Simulation summary

Compound, Symmetry, Theory, Result
C2 Ga1 Sb1 V4, "P-6m2, #187", r2SCAN meta-GGA, field gradient Vzz (Ga) -13.5 ×10²¹ V/m²; field gradient's asymmetry (Ga) 0.00; quadrupole coupling size (Ga) 55.7 MHz; highest NQR line (Ga) 27.9 MHz; field gradient Vzz (C) 0.17 ×10²¹ V/m²; field gradient's asymmetry (C) 0.00
KPb2IrO6, Pnnm, r2SCAN meta-GGA, field gradient Vzz (K) -5.42 ×10²¹ V/m²; field gradient's asymmetry (K) 0.33; quadrupole coupling size (K) 7.91 MHz; highest NQR line (K) 4.02 MHz; field gradient Vzz (Pb) -3.21 ×10²¹ V/m²
As4 Ni4 Ti2 Zr1, "Pm, #6", r2SCAN meta-GGA, field gradient Vzz (Zr) -5.53 ×10²¹ V/m²; field gradient's asymmetry (Zr) 0.95; quadrupole coupling size (Zr) 23.5 MHz; highest NQR line (Zr) 6.28 MHz
Na2AgCuCl5, Cmc21, r2SCAN+U, field gradient Vzz (Ag) -3.75 ×10²¹ V/m²; field gradient's asymmetry (Ag) 0.56; field gradient Vzz (Cu) -9.36 ×10²¹ V/m²; field gradient's asymmetry (Cu) 0.70; quadrupole coupling size (Cu) 49.8 MHz; highest NQR line (Cu) 26.8 MHz
C3H9ClOPdS, P21/c, r2SCAN+rVV10, field gradient Vzz (O) 15.3 ×10²¹ V/m²; field gradient's asymmetry (O) 0.06; quadrupole coupling size (O) 9.46 MHz; highest NQR line (O) 2.83 MHz; field gradient Vzz (S) -9.93 ×10²¹ V/m²; field gradient's asymmetry (S) 0.52
CrZrTiO6, P42nm, r2SCAN+U, field gradient Vzz (Cr) -8.58 ×10²¹ V/m²; field gradient's asymmetry (Cr) 0.23; quadrupole coupling size (Cr) 31.1 MHz; highest NQR line (Cr) 15.7 MHz; field gradient Vzz (Zr) 7.68 ×10²¹ V/m²; field gradient's asymmetry (Zr) 0.16
C13H22SSi2, P-1, r2SCAN+rVV10, field gradient Vzz (S) -22.7 ×10²¹ V/m²; field gradient's asymmetry (S) 0.79; quadrupole coupling size (S) 38.0 MHz; highest NQR line (S) 20.9 MHz
I4 S8 Sb6 Sr1, "P-1, #2", r2SCAN+rVV10, field gradient Vzz (Sr) -6.94 ×10²¹ V/m²; field gradient's asymmetry (Sr) 0.15; quadrupole coupling size (Sr) 51.2 MHz; highest NQR line (Sr) 8.51 MHz
CuNbSe2, P21/m, r2SCAN meta-GGA, field gradient Vzz (Cu) 1.98 ×10²¹ V/m²; field gradient's asymmetry (Cu) 0.84; quadrupole coupling size (Cu) 10.5 MHz; highest NQR line (Cu) 5.83 MHz; field gradient Vzz (Nb) -3.13 ×10²¹ V/m²; field gradient's asymmetry (Nb) 0.30
Zr4CoP, P4/mcc, r2SCAN meta-GGA, field gradient Vzz (Zr) 4.84 ×10²¹ V/m²; field gradient's asymmetry (Zr) 0.53; quadrupole coupling size (Zr) 20.6 MHz; highest NQR line (Zr) 5.89 MHz; field gradient Vzz (Co) -0.87 ×10²¹ V/m²; field gradient's asymmetry (Co) 0.00
Sr4 Y1 Zn5, "P4/mmm, #123", r2SCAN meta-GGA, field gradient Vzz (Y) 6.44 ×10²¹ V/m²; field gradient's asymmetry (Y) 0.00
Mn1 O6 Te1 Ti1, "P-31c, #163", r2SCAN+U, field gradient Vzz (Mn) 0.022 ×10²¹ V/m²; field gradient's asymmetry (Mn) 0.00; quadrupole coupling size (Mn) 0.177 MHz; highest NQR line (Mn) 0.053 MHz; field gradient Vzz (Ti) 2.87 ×10²¹ V/m²; field gradient's asymmetry (Ti) 0.00